DFT results

DFT (r2SCAN) predicts that PrPdTl (P-62m) has a unit cell volume of 215.6 Å³ and a number of formula units Z of 3.
SevenNet-0 (machine-learned potential) predicts that CoMoNb (No. 10) (remark: doubtful: it relaxed to a cell whose proportions differ from the given one's by over 8%) has a volume of the conventional unit cell of 89.36 Å³ and a number of atoms in the cell of 6.
SevenNet-l3i5 (machine-learned potential) predicts that Al$_{5}$Cu$_{2}$NiCo$_{2}$ (No. 99) has a volume of the conventional unit cell (Z = 1) of 125.8 Å³.
r2SCAN+rVV10 predicts that WSnO$_{3}$ (No. 129) has a conventional cell volume (10 atoms) of 185.2 Å³.
DFT (r2SCAN) gives Al$_{5}$W (No. 182) a cell volume of 181.3 Å³ and a number of formula units Z of 2.
PET-OMat-S (machine-learned potential) gives MnP-type NiGe a unit-cell volume of 109.1 Å³ and a number of formula units Z of 4.
DFT-PBEsol gives Sn$_{3}$SeTe$_{2}$ (No. 164) a cell volume V (Z = 1) of 176.3 Å³.
PBE+D3 predicts that Ca3CdF8 (Pm-3m) has a cell volume (Z = 1) of 165.2 Å³ and a volume per atom of 13.77 Å³.
PET-OMAD-S (machine-learned potential) gives In$_{2}$NaKTe$_{4}$ (No. 97) a unit cell volume of 506.7 Å³, a number of formula units Z of 2 and a volume per atom of 31.67 Å³.
EAM (force field) gives Al$_{4}$Cu$_{2}$Ni (No. 160) a conventional cell volume (hexagonal axes, Z = 3) of 308.2 Å³.
DFT (r2SCAN) gives ZnNi$_{9}$Sb$_{2}$ (No. 123) a unit cell volume (Z = 1) of 144.5 Å³ and a volume per atom of 12.04 Å³.
DFT (r2SCAN) predicts that FeNiS$_{4}$ (No. 14) has a unit cell volume of 170.2 Å³ and a number of atoms in the cell of 12.
r2SCAN+D3(BJ)-ATM predicts that Ba4PtAg2 (C2/m) has a unit-cell volume of 546.8 Å³ and a number of formula units Z of 2.
PET-OMAD-S (machine-learned potential) gives VMo3Ru12 (Imm2) a unit cell volume of 436.0 Å³ and a number of atoms in the cell of 32.
HSE06+D3 predicts that Mo$_{2}$WSe$_{2}$S$_{4}$ (No. 156) has a unit-cell volume of 161.4 Å³, a number of atoms in the cell of 9 and a volume per atom of 17.93 Å³.
PET-MAD-S 1.6 (machine-learned potential) predicts that Sr2PBr (R-3m) has a cell volume V (hexagonal axes) of 381.9 Å³ and a number of formula units Z of 3.
DFT-PBEsol gives Sn$_{3}$Pb$_{3}$S$_{3}$TeSe$_{2}$ (No. 8) a unit-cell volume (Z = 2) of 640.8 Å³.
PET-OMat-S (machine-learned potential) predicts that MoVSi$_{2}$C$_{4}$ (No. 156) has a cell volume of 90.37 Å³, a number of atoms in the cell of 8 and a volume per atom of 11.30 Å³.
DFT-PBE gives HfSiC$_{2}$ (No. 156) a cell volume (Z = 3) of 158.9 Å³.
DFT-PBEsol predicts that Ru$_{2}$YSi$_{2}$ (No. 139) has a volume of the unit cell (10 atoms) of 162.6 Å³.
DFT-PBEsol gives LaRh3Ga2 (P6/mmm) a unit-cell volume of 102.8 Å³ and a number of atoms in the cell of 6.
DFT (r2SCAN) predicts that ZnAu$_{6}$Ag$_{5}$ (No. 12) has a unit-cell volume (24 atoms) of 411.6 Å³.
DFT-PBE gives Ru$_{2}$SrAs$_{2}$ (No. 139) a volume of the unit cell (Z = 2) of 201.1 Å³.
DFT-PBEsol predicts that In2AlP2Sb (P3m1) has a unit cell volume of 158.8 Å³ and a number of formula units Z of 1.
DFT (r2SCAN) predicts that PtAcSi (No. 109) has a cell volume V of 285.5 Å³ and a number of atoms in the cell of 12.
r2SCAN+D4 gives γ-MgH$_{2}$ a cell volume V of 116.2 Å³, a number of formula units Z of 4 and a volume per atom of 9.682 Å³.
DFT (r2SCAN) predicts that NiTi (No. 71) has a unit-cell volume of 163.6 Å³ and a number of formula units Z of 6.
rev-vdW-DF2 gives Bi$_{5}$AgNi$_{4}$ (No. 63) a cell volume V (Z = 4) of 831.6 Å³.
r2SCAN+U+rVV10 gives NiN$_{2}$O$_{6}$ (No. 148) a volume of the conventional unit cell (hexagonal axes, 27 atoms) of 280.0 Å³.
MACE-MPA-0 (machine-learned potential) predicts that rock-salt NiC has a conventional cell volume of 67.00 Å³, a number of atoms in the cell of 8 and a volume per atom of 8.374 Å³.
r2SCAN+rVV10 gives Ge$_{3}$Se$_{4}$ (No. 166) a conventional cell volume (hexagonal axes) of 464.1 Å³ and a number of atoms in the cell of 21.
DFT-PBEsol predicts that Hf$_{3}$MgN$_{4}$ (No. 139) has a volume of the unit cell of 176.9 Å³ and a number of atoms in the cell of 16.